First-principles data

Cs2U(PO4)2 [P-3m1] | r²SCAN+U shifted to the HSE06 gap | long-wavelength index of refraction: 1.60 | electronic part of the relative permittivity (εel): 2.56 | refractive index at 589 nm: 1.62 | birefringence in the long-wavelength limit: 0.011 | double refraction for 589 nm light: 0.014 | Abbe coefficient: 48
TlSr2YCu2O7 [Pmm2] | r²SCAN shifted to the HSE06 gap | long-wavelength index of refraction: 2.33 | electronic part of the relative permittivity (εel): 5.41 | refractive index at 589 nm: 2.53 | birefringence in the long-wavelength limit: 0.100 | double refraction for 589 nm light: 0.218 | photon energy hν at the 1 per micron onset of direct absorption: 3.02 eV
Li2HfI6 [No. 148] | r²SCAN+rVV10 shifted to the HSE06 gap | long-wavelength index of refraction: 2.21 | electronic part of the relative permittivity (εel): 4.86 | refractive index at 589 nm: 2.35 | birefringence in the long-wavelength limit: 0.012 | double refraction for 589 nm light: 0.009 | Abbe coefficient: 9.5
CaLaON [Pmma] | r²SCAN shifted to the HSE06 gap | long-wavelength index of refraction: 2.18 | electronic part of the relative permittivity (εel): 4.74 | refractive index at 589 nm: 2.31 | birefringence in the long-wavelength limit: 0.306 | double refraction for 589 nm light: 0.352 | photon energy hν at the 1 per micron onset of direct absorption: 2.44 eV
Ni3Mn2Ti(PO4)6 [No. 1] | r²SCAN+U shifted to the HSE06 gap | long-wavelength index of refraction: 2.15 | electronic part of the relative permittivity (εel): 4.61 | refractive index at 589 nm: 2.04 | birefringence in the long-wavelength limit: 0.398 | double refraction for 589 nm light: 0.739 | photon energy hν at the 1 per micron onset of direct absorption: 1.34 eV
InNb3O9 [No. 4] | r²SCAN shifted to the HSE06 gap | long-wavelength index of refraction: 2.25 | electronic part of the relative permittivity (εel): 5.07 | refractive index at 589 nm: 2.33 | birefringence in the long-wavelength limit: 0.028 | double refraction for 589 nm light: 0.030 | Abbe coefficient: 23
Sr2GeS4 [No. 11] | r²SCAN+rVV10 shifted to the HSE06 gap | long-wavelength index of refraction: 2.19 | electronic part of the relative permittivity (εel): 4.81 | refractive index at 589 nm: 2.28 | birefringence in the long-wavelength limit: 0.044 | double refraction for 589 nm light: 0.043 | Abbe coefficient: 20
NbFeOsAl [No. 216] | r²SCAN shifted to the HSE06 gap | long-wavelength index of refraction: 4.89 | electronic part of the relative permittivity (εel): 24.0 | refractive index at 589 nm: 5.88 | photon energy hν at the 1 per micron onset of direct absorption: 0.96 eV | calculated absorption edge offset above Eg: 0.06 eV | photon energy hν at the 10 per micron onset of direct absorption: 1.69 eV
Cd3Tl2Sb3 [No. 12] | r²SCAN shifted to the HSE06 gap + SOC | long-wavelength index of refraction: 5.41 | electronic part of the relative permittivity (εel): 29.3 | refractive index at 589 nm: 4.66 | birefringence in the long-wavelength limit: 0.902 | double refraction for 589 nm light: 0.281 | photon energy hν at the 1 per micron onset of direct absorption: 0.47 eV
MgCdS2 [R3m] | r²SCAN shifted to the HSE06 gap | long-wavelength index of refraction: 2.12 | electronic part of the relative permittivity (εel): 4.50 | refractive index at 589 nm: 2.21 | birefringence in the long-wavelength limit: 0.007 | double refraction for 589 nm light: 0.002 | Abbe coefficient: 15
Ba3YGa2O8 [No. 12] | r²SCAN shifted to the HSE06 gap | long-wavelength index of refraction: 1.90 | electronic part of the relative permittivity (εel): 3.60 | refractive index at 589 nm: 1.97 | birefringence in the long-wavelength limit: 0.186 | double refraction for 589 nm light: 0.297 | Abbe coefficient: 11
Ba2CoGe2O7 [No. 113] | r²SCAN+U shifted to the HSE06 gap | long-wavelength index of refraction: 1.76 | electronic part of the relative permittivity (εel): 3.11 | refractive index at 589 nm: 1.79 | birefringence in the long-wavelength limit: 0.025 | double refraction for 589 nm light: 0.024 | Abbe coefficient: 41